Calculated properties

[r2SCAN+rVV10] Zr2ON2 [C2/m, #12]: unit cell volume = 363.0 Å³, number of formula units Z = 6
[DFT (PBEsol)] RbLaSi4 [Pmmm]: cell volume V = 155.9 Å³, number of atoms in the cell = 6
[r2SCAN meta-GGA] Ce3Pt4 [R-3, #148]: unit-cell volume (hexagonal axes, Z = 6) = 932.8 Å³, volume per atom = 22.21 Å³
[DFT-LDA] ZrPtPd2 [P4/mmm, #123]: unit cell volume (4 atoms) = 61.48 Å³
[r2SCAN+rVV10] RhSeI [P3m1, #156]: unit cell volume (3 atoms) = 73.26 Å³
[HSEsol] InHfF5 [Cmcm]: unit cell volume = 530.3 Å³, number of atoms in the cell = 28
[DFT-LDA] skutterudite rhodium triantimonide: conventional cell volume (32 atoms) = 778.7 Å³
[r2SCAN+rVV10] BaCaBi [P4/nmm, #129]: volume of the conventional unit cell = 232.1 Å³, number of atoms in the cell = 6
[PET-OMat-S (machine-learned potential)] 2H-GaCuO2 [P63/mmc]: unit cell volume = 91.07 Å³, number of formula units Z = 2
[r2SCAN meta-GGA] YNi2RhGa4 [R-3m, #166]: volume of the conventional unit cell (hexagonal axes) = 375.6 Å³, number of atoms in the cell = 24, volume per atom = 15.65 Å³
[r2SCAN meta-GGA] RuBiAs [P21/c, #14]: unit cell volume = 254.8 Å³, number of formula units Z = 4, volume per atom = 21.24 Å³
[DFT (PBE)] half-Heusler HfPdSn: cell volume V (Z = 4) = 257.2 Å³
[SevenNet-l3i5 (machine-learned potential)] TiCu2 [Cmcm, #63]: unit-cell volume (12 atoms) = 159.9 Å³, volume per atom = 13.32 Å³
[r2SCAN meta-GGA] AgHg2InSe2S2 [Fmm2, #42]: cell volume (32 atoms) = 865.2 Å³
[MACE-MPA-0 (machine-learned potential)] HfTaNb2Ni4Si8 [I4mm, #107]: unit cell volume = 454.7 Å³, number of formula units Z = 2
[MACE-MPA-0 (machine-learned potential)] Cs2LiInI6 [P4/mmm]: volume of the unit cell = 456.8 Å³, number of atoms in the cell = 10
[EAM (force field)] TiTaWMo [Pm, #6]: unit cell volume (Z = 1) = 67.14 Å³, volume per atom = 16.78 Å³
[PET-MAD-S 1.6+D3(BJ) (machine-learned potential)] Ba2Ag5BiSe3S3 [Cm]: conventional cell volume (28 atoms) = 684.3 Å³
[EAM (force field)] MoCo3Al2 [P4/mmm, #123] (remark: doubtful: it relaxed to a cell whose proportions differ from the given one's by over 8%): cell volume (6 atoms) = 82.92 Å³
[GFN1-xTB (tight binding)] Ag2CdBr4 [Fmm2, #42]: unit cell volume (Z = 4) = 938.2 Å³, volume per atom = 33.51 Å³
[PBE+D3(BJ)] ordered GaSe0.5S0.5 [Cm, #8]: volume of the unit cell = 735.3 Å³, number of atoms in the cell = 32, volume per atom = 22.98 Å³
[r2SCAN+rVV10] La8(CN2)11I2 [Imm2, #44]: unit cell volume = 1348 Å³, number of formula units Z = 2
[r2SCAN+rVV10] Nb2CoCu [I4/mmm, #139]: cell volume (Z = 4) = 228.4 Å³, volume per atom = 14.27 Å³
[DFT-LDA] TaGaF5 [Immm, #71] (remark: doubtful: it relaxed to a cell whose proportions differ from the given one's by over 8%): unit cell volume (14 atoms) = 235.3 Å³, volume per atom = 16.81 Å³
[r2SCAN meta-GGA] Li3VS3Se [R3m]: unit-cell volume (hexagonal axes, 24 atoms) = 643.1 Å³
[DFT (PBE)] TlInAsI [Fmmm, #69]: volume of the unit cell = 1068 Å³, number of formula units Z = 8, volume per atom = 33.37 Å³
[DFT (PBEsol)] ZrPtGeSi [Pm, #6]: unit-cell volume (Z = 2) = 135.3 Å³
[DFT (PBE)] cesium-I: unit cell volume = 233.3 Å³, number of atoms in the cell = 2
[DFT (PBEsol)] Ba2AuCu [Fm-3m]: unit-cell volume = 467.7 Å³, number of formula units Z = 4
[rev-vdW-DF2] MoPt2S5Te [Cm]: unit cell volume = 374.6 Å³, number of formula units Z = 2, volume per atom = 20.81 Å³
[optB86b-vdW] manganese(II) telluride [I-4m2, #119]: conventional cell volume = 118.7 Å³, number of formula units Z = 2
[r2SCAN meta-GGA] Li7Al3 [C2/m, #12]: unit cell volume = 320.7 Å³, number of atoms in the cell = 20